According to r2SCAN with HSE06 band edges, Va_Mg in monoclinic barium magnesium disilicate has a zero phonon line (electron capture at charge -1) of 3.65 eV, a relaxation energy (electron capture at charge -1) of 1.30 eV, a mean phonon energy (electron capture at charge -1) of 73 meV, a lower bound on the Huang Rhys factor (electron capture at charge -1) of 17.8, a classical barrier to nonradiative capture (electron capture at charge -1) of 1.06 eV and an emission peak if radiative (electron capture at charge -1) of 2.35 eV.
At the r2SCAN with HSE06 band edges level, Tm on Ca's site in CaSc2TiO6 (R3) (remark: further charges may be stable) shows a zero phonon line (hole capture at charge 0) of 4.11 eV, a relaxation energy (hole capture at charge 0) of 0.92 eV, a mean phonon energy (hole capture at charge 0) of 71 meV, a lower bound on the Huang Rhys factor (hole capture at charge 0) of 13.0, a classical barrier to nonradiative capture (hole capture at charge 0) of 2.76 eV and an emission peak if radiative (hole capture at charge 0) of 3.19 eV.
According to r2SCAN with HSE06 band edges, F_S in CuAlGeS4 (I-4) has a zero phonon line (hole capture at charge -1) of 1.56 eV, a relaxation energy (hole capture at charge -1) of 0.40 eV, a mean phonon energy (hole capture at charge -1) of 26 meV, a lower bound on the Huang Rhys factor (hole capture at charge -1) of 15.0, a classical barrier to nonradiative capture (hole capture at charge -1) of 0.86 eV and an emission peak if radiative (hole capture at charge -1) of 1.17 eV.
According to r2SCAN with HSE06 band edges, O_N in scandium aluminum nitride (ScAl3N4) (Cm) (2a position with (x, y, z) = (0.56, 0, 0.25)) (remark: further charges may be stable) has a zero phonon line (hole capture at charge 0) of 3.91 eV, a relaxation energy (hole capture at charge 0) of 0.78 eV, a mean phonon energy (hole capture at charge 0) of 73 meV, a lower bound on the Huang Rhys factor (hole capture at charge 0) of 10.7, a classical barrier to nonradiative capture (hole capture at charge 0) of 3.15 eV and an emission peak if radiative (hole capture at charge 0) of 3.13 eV.
At the r2SCAN with HSE06 band edges level, Hf_Al in Al7BN8 (Cm) (Wyckoff position 4b at (0.34, 0.24, 0.17)) shows a zero phonon line (hole capture at charge 0) of 3.86 eV.
According to r2SCAN with HSE06 band edges, Cr_i in silver bismuth chromium oxide (AgBiCr2O8) (I-4) (remark: further charges may be stable; By its imaginary polar vibration the perfect crystal would distort at 0 K, and these numbers are for the undistorted form) has a zero phonon line (hole capture at charge +2) of 1.35 eV, a relaxation energy (hole capture at charge +2) of 0.65 eV, a mean phonon energy (hole capture at charge +2) of 51 meV and a lower bound on the Huang Rhys factor (hole capture at charge +2) of 12.7.
At the r2SCAN with HSE06 band edges level, La_i in lanthanum copper sulfide (LaCuS2) (P21/c) shows a zero phonon line (hole capture at charge +2) of 1.42 eV, a relaxation energy (hole capture at charge +2) of 0.11 eV, an emission peak if radiative (hole capture at charge +2) of 1.31 eV and an emission width at 300 K (hole capture at charge +2) of 0.18 eV.
At the r2SCAN with HSE06 band edges level, O_i in TbPO4 (terbium orthophosphate) (I41/amd) shows a zero phonon line (electron capture at charge -1) of 4.00 eV, a relaxation energy (electron capture at charge -1) of 2.14 eV, a mean phonon energy (electron capture at charge -1) of 78 meV, a lower bound on the Huang Rhys factor (electron capture at charge -1) of 27.5, a classical barrier to nonradiative capture (electron capture at charge -1) of 0.40 eV and an emission peak if radiative (electron capture at charge -1) of 1.86 eV.
According to r2SCAN with HSE06 band edges, H vacancy in NaBaPdH3 (P63/mmc) has a zero phonon line (hole capture at charge 0) of 1.32 eV, a relaxation energy (hole capture at charge 0) of 0.51 eV, a mean phonon energy (hole capture at charge 0) of 45 meV, a lower bound on the Huang Rhys factor (hole capture at charge 0) of 11.3, a classical barrier to nonradiative capture (hole capture at charge 0) of 0.32 eV and an emission peak if radiative (hole capture at charge 0) of 0.81 eV.
According to r2SCAN with HSE06 band edges, Va_In in perovskite lanthanum indate has a zero phonon line (electron capture at charge +1) of 3.07 eV and a relaxation energy (electron capture at charge +1) of 2.97 eV.
According to r2SCAN+rVV10 with HSE06 band edges, F_O in As2SO6 (P21212) (Wyck. 4c, x/a = 0.09, y/b = 0.24, z/c = 0.87) (remark: further charges may be stable) has a zero phonon line (hole capture at charge -1) of 3.03 eV, a relaxation energy (hole capture at charge -1) of 2.05 eV, a mean phonon energy (hole capture at charge -1) of 38 meV, a classical barrier to nonradiative capture (hole capture at charge -1) of 0.12 eV, an emission peak if radiative (hole capture at charge -1) of 0.98 eV and an emission width at 300 K (hole capture at charge -1) of 0.83 eV.
According to r2SCAN with HSE06 band edges, Va_O in InSbO4 (indium antimonate) (P21/c) (Wyckoff 4e, x = 0.17, y = 0.17, z = 0.37) (remark: further charges may be stable) has a zero phonon line (hole capture at charge +1) of 1.97 eV, a relaxation energy (hole capture at charge +1) of 1.04 eV, a mean phonon energy (hole capture at charge +1) of 49 meV, a lower bound on the Huang Rhys factor (hole capture at charge +1) of 21.1, a classical barrier to nonradiative capture (hole capture at charge +1) of 0.21 eV and an emission peak if radiative (hole capture at charge +1) of 0.93 eV.
According to r2SCAN+rVV10 with HSE06 band edges, I_Se in Ba2TeSe2 (I4/mmm) has a zero phonon line (hole capture at charge 0) of 1.07 eV, a relaxation energy (hole capture at charge 0) of 0.84 eV, a mean phonon energy (hole capture at charge 0) of 16 meV, a lower bound on the Huang Rhys factor (hole capture at charge 0) of 52.9 and a classical barrier to nonradiative capture (hole capture at charge 0) of 0.02 eV.
According to r2SCAN with HSE06 band edges, Cu_i in rubidium palladium hydride (Rb3PdH5) (P4/mbm) has a zero phonon line (hole capture at charge 0) of 2.79 eV, a relaxation energy (hole capture at charge 0) of 0.65 eV, a mean phonon energy (hole capture at charge 0) of 123 meV, a classical barrier to nonradiative capture (hole capture at charge 0) of 1.77 eV and an emission peak if radiative (hole capture at charge 0) of 2.14 eV.
According to hybrid DFT (HSE06), N on B's site in Ga7BN8 (Cm) has a zero phonon line (hole capture at charge -1) of 2.07 eV, a relaxation energy (hole capture at charge -1) of 1.13 eV, a mean phonon energy (hole capture at charge -1) of 67 meV, a classical barrier to nonradiative capture (hole capture at charge -1) of 0.20 eV, an emission peak if radiative (hole capture at charge -1) of 0.95 eV and an emission width at 300 K (hole capture at charge -1) of 0.70 eV.
At the r2SCAN with HSE06 band edges level, Cu_i in zincite (zinc(II) oxide) shows a zero phonon line (electron capture at charge +2) of 1.94 eV and a mean phonon energy (electron capture at charge +2) of 51 meV.
At the r2SCAN with HSE06 band edges level, H_O in rutile titania (remark: further charges may be stable) shows a zero phonon line (hole capture at charge 0) of 3.20 eV, a relaxation energy (hole capture at charge 0) of 0.60 eV, a mean phonon energy (hole capture at charge 0) of 83 meV, a lower bound on the Huang Rhys factor (hole capture at charge 0) of 7.2, a classical barrier to nonradiative capture (hole capture at charge 0) of 2.80 eV and an emission peak if radiative (hole capture at charge 0) of 2.60 eV.
At the r2SCAN with HSE06 band edges level, Gd on Ca's site in CaWO4 (I41/a) (remark: further charges may be stable) shows a zero phonon line (hole capture at charge 0) of 4.44 eV, a relaxation energy (hole capture at charge 0) of 0.96 eV, a mean phonon energy (hole capture at charge 0) of 84 meV, a lower bound on the Huang Rhys factor (hole capture at charge 0) of 11.4, a classical barrier to nonradiative capture (hole capture at charge 0) of 3.16 eV and an emission peak if radiative (hole capture at charge 0) of 3.48 eV.
According to r2SCAN with HSE06 band edges, Va_O in Pb5O4(SO4) (4BS) (P21/c) (Wyckoff 4e, x = 0.14, y = 0.67, z = 0.21) (remark: further charges may be stable) has a zero phonon line (hole capture at charge 0) of 2.10 eV, a relaxation energy (hole capture at charge 0) of 0.67 eV, a mean phonon energy (hole capture at charge 0) of 36 meV, a classical barrier to nonradiative capture (hole capture at charge 0) of 0.76 eV, an emission peak if radiative (hole capture at charge 0) of 1.43 eV and an emission width at 300 K (hole capture at charge 0) of 0.47 eV.
According to r2SCAN+rVV10 with HSE06 band edges, Dy on Sn's site in ZrSnF6 (P2/c) has a zero phonon line (hole capture at charge 0) of 3.58 eV, a relaxation energy (hole capture at charge 0) of 1.39 eV, a mean phonon energy (hole capture at charge 0) of 56 meV, a lower bound on the Huang Rhys factor (hole capture at charge 0) of 24.8, a classical barrier to nonradiative capture (hole capture at charge 0) of 0.87 eV and an emission peak if radiative (hole capture at charge 0) of 2.20 eV.
At the r2SCAN with HSE06 band edges level, N_O in Pb4O(BO3)(PO4) (P21/c) (Wyckoff 4e, x = 0.21, y = 0.72, z = 0.16) (remark: further charges may be stable) shows a zero phonon line (electron capture at charge +3) of 2.61 eV, a relaxation energy (electron capture at charge +3) of 1.18 eV, a mean phonon energy (electron capture at charge +3) of 76 meV, a classical barrier to nonradiative capture (electron capture at charge +3) of 0.43 eV, an emission peak if radiative (electron capture at charge +3) of 1.43 eV and an emission width at 300 K (electron capture at charge +3) of 0.74 eV.
At the r2SCAN with HSE06 band edges level, Mg_i in spinel magnesium orthogermanate (remark: further charges may be stable) shows a zero phonon line (hole capture at charge 0) of 3.71 eV, a relaxation energy (hole capture at charge 0) of 1.30 eV, a mean phonon energy (hole capture at charge 0) of 61 meV, a lower bound on the Huang Rhys factor (hole capture at charge 0) of 21.4, a classical barrier to nonradiative capture (hole capture at charge 0) of 1.12 eV and an emission peak if radiative (hole capture at charge 0) of 2.41 eV.
At the r2SCAN with HSE06 band edges level, Mg_Al in Al11O15N (P1) (1a position with (x, y, z) = (0.53, 0.0, 0.48)) shows a zero phonon line (electron capture at charge 0) of 4.14 eV, a relaxation energy (electron capture at charge 0) of 1.42 eV, a mean phonon energy (electron capture at charge 0) of 81 meV, a lower bound on the Huang Rhys factor (electron capture at charge 0) of 17.6, a classical barrier to nonradiative capture (electron capture at charge 0) of 1.30 eV and an emission peak if radiative (electron capture at charge 0) of 2.72 eV.
According to r2SCAN+rVV10 with HSE06 band edges, Se_Cd in magnesium cadmium selenide (Mg2CdSe3) (Cc) has a zero phonon line (electron capture at charge +1) of 2.04 eV, a relaxation energy (electron capture at charge +1) of 0.66 eV, a mean phonon energy (electron capture at charge +1) of 24 meV, a classical barrier to nonradiative capture (electron capture at charge +1) of 0.72 eV, an emission peak if radiative (electron capture at charge +1) of 1.38 eV and an emission width at 300 K (electron capture at charge +1) of 0.45 eV.